## In1 La2 O6 Sc1 [No. 14]
DFT-r2SCAN results
effective mass of electrons: 2.40 mₑ

## TlFeMo2O8 [Pnma]
r2SCAN+U results
effective mass of electrons: 21.00 mₑ

## Pb1 Rb2 S1 Se1 [No. 11]
r2SCAN+rVV10 results
effective mass of electrons: 0.53 mₑ

## Ca2Ta2O7 [Fd-3m], +1% biaxial strain in the (001) plane
DFT-HSE06 results
effective mass of electrons: 0.70 mₑ

## Cl6 Mg1 Ni2 [No. 12]
r2SCAN+rVV10 results
remark: doubtful
effective mass of electrons: 2.14 mₑ

## Mg1 S6 Zn5 [No. 21]
PBEsol+D3 results
effective mass of electrons: 0.18 mₑ

## Cu1 F8 H2 K2 [No. 14]
DFT-r2SCAN results
effective mass of electrons: 48.00 mₑ

## C1 Na2 O7 P1 Sc1 [No. 11]
DFT-r2SCAN results
effective mass of electrons: 6.10 mₑ

## Cs2Sc2HfSe6 [C2/m]
r2SCAN+rVV10 results
effective mass of electrons: 0.70 mₑ

## Ac1 O6 Ta1 Ti1 [No. 5]
DFT-r2SCAN results
effective mass of electrons: 5.20 mₑ

## Mn1 O4 Se1 [No. 63]
r2SCAN+U results
effective mass of electrons: 0.50 mₑ

## Cl6 Cu1 K1 Os1 [No. 5]
r2SCAN+rVV10 results
effective mass of electrons: 12.00 mₑ